calcium indium oxide Ca3InO4 [No. 221] | DFT-r2SCAN | unit cell volume 112.6 Å³ | number of atoms in the cell 8
barium silver tantalum oxide Ba2AgTaO5 [No. 63] | DFT-r2SCAN | unit cell volume (36 atoms) 583.9 Å³
zinc-blende ZnSe [No. 216] | PET-OMAD-S (machine-learned potential) | unit cell volume 179.0 Å³ | number of atoms in the cell 8
Ga3B2As5 [No. 44] | PET-OMat-S+D3(BJ) (machine-learned potential) | unit cell volume (Z = 2) 375.3 Å³
Ga2SeS [P63mc] | r2SCAN+D3(BJ) | unit cell volume (8 atoms) 183.8 Å³
BaFe3O6 [C2/m] | DFT-r2SCAN | unit cell volume (Z = 2) 287.8 Å³ | volume per atom 14.39 Å³
ZrSSe [No. 31] | r2SCAN+D3(BJ) | unit cell volume 294.6 Å³ | number of atoms in the cell 12 | volume per atom 24.55 Å³
TaPO [No. 12] | SevenNet-l3i5 (machine-learned potential) | unit cell volume (24 atoms) 461.5 Å³
La2Ni3AuGa4 intermetallic [No. 115] | DFT-r2SCAN | unit cell volume 182.0 Å³ | number of atoms in the cell 10
RhPtAl2 intermetallic [No. 47] | DFT-HSE06 | unit cell volume (Z = 1) 54.92 Å³
As2Kr [No. 194] | r2SCAN+D4 | unit cell volume (Z = 2) 190.1 Å³
A15 AuZr3 [No. 223] | DFT (LDA) | unit cell volume (Z = 2) 157.2 Å³